* triclinic ordered WSe0.75S0.75Te0.5 (No. 1): LDA (remark: doubtful: it includes the strain energy of another functional's geometry) mixing energy relative to W2S3Te and W2Se3Te in the Cm structure 9.222 meV/atom